DFT results

Ni$_{3}$CoFe$_{5}$YSi$_{4}$ (No. 46) | r²SCAN | unit cell volume (Z = 4): 710.1 Å³
Ni$_{2}$Co$_{3}$Si$_{10}$ (No. 12) | r²SCAN | unit cell volume (Z = 2): 378.1 Å³ | volume per atom: 12.60 Å³
Al$_{3}$Ru$_{2}$ (No. 139) | PBEsol | unit cell volume (Z = 2): 134.7 Å³
LiPS (P21/m) | SevenNet-0 (machine-learned potential) (remark: doubtful: it relaxed to a cell whose proportions differ from the given one's by over 8%) | unit cell volume (6 atoms): 113.4 Å³ | volume per atom: 18.91 Å³